Q: What does r²SCAN+rVV10 give for Mg2Ga2Se5 (P-3m1)?
A: The vibrational contribution to the entropy at 50 K is 36.9 J/(mol K), the vibrational contribution to the entropy at 100 K is 108.9 J/(mol K), the vibrational contribution to the entropy at 200 K is 226.8 J/(mol K), the vibrational contribution to the entropy at 298 K is 308.7 J/(mol K), the vibrational contribution to the entropy at 600 K is 459.9 J/(mol K) and the vibrational contribution to the entropy at 1000 K is 573.3 J/(mol K).

Task: estimate the r²SCAN+rVV10 result for non-crystalline Ta-Ge-O (cation ratio Ta:Ge = 61:39) (remark: a learned potential made the glass).
Answer: phonon entropy S_ph (T = 300 K) 2.38 k_B per atom and zero point energy E_ZP 74.6 meV/atom

Task: estimate the DFT (r2SCAN) result for TiMnCoGe (F-43m).
Answer: C_v(50 K) 8.8 J/(mol K), C_v(100 K) 41.6 J/(mol K), C_v(200 K) 77.6 J/(mol K), C_v(298 K) 88.8 J/(mol K), C_v(600 K) 96.8 J/(mol K) and C_v(1000 K) 98.8 J/(mol K)

Task: estimate the r²SCAN+rVV10, harmonic result for Zn2Be8PoTe9 (Pm).
Answer: ratio of the frequencies just above and just below the lowest phonon gap in r2SCAN (1 for a gapless spectrum) 1.2, vibrational zero-point energy at the r²SCAN level 45.3 meV/atom and lattice vibrational entropy (r2SCAN, T = 298 K) 596 J/(mol K)

Task: estimate the DFT (r2SCAN) result for Fe3Co5 (R-3m).
Answer: ΔE_hull 19 meV/atom, atomisation energy per atom 4.85 eV per atom, DOS at E_F 0.74 per eV per atom, band value of the electronic specific heat coefficient 14.00 mJ/(mol K²) and ρ 8.50 g/cm³

Task: estimate the DFT (r2SCAN) result for Zr2TiNi3PdAs4 (Pm).
Answer: ΔE_hull 36 meV/atom, atomisation energy per atom 4.97 eV per atom, DOS at E_F 0.16 per eV per atom, band value of the electronic specific heat coefficient 4.3 mJ/(mol K²) and ρ 7.66 g/cm³

Task: estimate the DFT (r2SCAN) result for Sc4Rh3 (R-3m).
Answer: ΔE_hull 39 meV/atom, atomisation energy per atom 5.52 eV per atom, DOS at E_F 0.60 per eV per atom, band value of the electronic specific heat coefficient 9.94 mJ/(mol K²) and ρ 6.23 g/cm³

Task: estimate the PBEsol+DMFT result for Nb4N5 (I4/m).
Answer: electronic specific heat coefficient 4.392 mJ/(mol K²)

Task: estimate the PBEsol+DMFT result for CoIn2Ni9 (P4/mmm).
Answer: electronic specific heat coefficient 137.3 mJ/(mol K²)

Q: What does DFT (r2SCAN) give for ZnInCrS4 (Imma)?
A: The vibrational contribution to the entropy at 50 K is 16.1 J/(mol K), the vibrational contribution to the entropy at 100 K is 55.3 J/(mol K), the vibrational contribution to the entropy at 200 K is 134.4 J/(mol K), the vibrational contribution to the entropy at 298 K is 193.9 J/(mol K), the vibrational contribution to the entropy at 600 K is 309.4 J/(mol K) and the vibrational contribution to the entropy at 1000 K is 396.9 J/(mol K).

Task: estimate the DFT (r2SCAN) result for LiSr2(CN2)Br3 (Fd-3m).
Answer: vibrational contribution to the entropy at 50 K 48.6 J/(mol K), vibrational contribution to the entropy at 100 K 123.3 J/(mol K), vibrational contribution to the entropy at 200 K 231.3 J/(mol K), vibrational contribution to the entropy at 298 K 304.2 J/(mol K), vibrational contribution to the entropy at 600 K 443.7 J/(mol K) and vibrational contribution to the entropy at 1000 K 552.6 J/(mol K)

Task: estimate the DFT (r2SCAN) result for RbAg3S2 (C2/m).
Answer: C_v(50 K) 79.2 J/(mol K), C_v(100 K) 115.8 J/(mol K), C_v(200 K) 138.6 J/(mol K), C_v(298 K) 144.0 J/(mol K), C_v(600 K) 148.2 J/(mol K) and C_v(1000 K) 149.4 J/(mol K)